Calculated properties

- ThICl3 (I212121), start: HSE06: G₀W₀@HSE06 least direct gap by G0W0 from HSE06 5.63 eV, excess of the least direct gap over the band gap by G0W0 from HSE06 0.22 eV
- Na2PdH4 (I4/mmm, tetragonal), start: HSE06: G₀W₀@HSE06 least direct gap by G0W0 from HSE06 4.70 eV, excess of the least direct gap over the band gap by G0W0 from HSE06 0.00 eV
- BaS (Pm-3m): G₀W₀@HSE06 least direct gap by G0W0 from HSE06 3.28 eV, excess of the least direct gap over the band gap by G0W0 from HSE06 0.09 eV; vs experiment: BaS (NaCl type, Fm-3m): smallest direct gap 3.94 eV (single crystal, 2 K, direct gap at X point)
- K3Ba(C2)(CN)3 (Amm2, orthorhombic): G₀W₀@HSE06 least direct gap by G0W0 from HSE06 6.08 eV, excess of the least direct gap over the band gap by G0W0 from HSE06 0.41 eV